DFT results

Within DFT (r2SCAN), CaC$_{2}$ (calcium dicarbide) (I4/mmm) is found to have a calculated direct band gap of 2.616 eV.
Within r²SCAN+rVV10, BaLaAgSe$_{2}$S (Cmcm) (at T = 600 K) is found to have a cubic anharmonic force as a percentage of the harmonic force at classical thermal displacements of 29, a four-phonon share of heat-carrying phonon scattering in per cent of 18 and a 100 × κ$_{C}$/(κ$_{P}$ + κ$_{C}$) of 13.
The 119Sn Mössbauer spectrum of La2Cu3Sn (Fmmm) was studied in DFT (r2SCAN), where its δ$_{IS}$ (Sn, rel. to CaSnO$_{3}$ or SnO$_{2}$) equals 1.81 mm/s, its QS(Sn) equals 0.22 mm/s, its V$_{zz}$(Sn) equals -2.65 ×10²¹ V/m² and its tin electric field gradient (EFG) asymmetry parameter equals 0.22.
ZrWMoO$_{7}$ (P-1) was studied in r²SCAN+rVV10, where its density equals 6.71 g cm⁻³, its ΔE vs. competing phases equals 61 meV atom⁻¹, its cohesive energy per atom equals 6.69 eV atom⁻¹ and its density of states at the Fermi level equals 0.06 per eV per atom.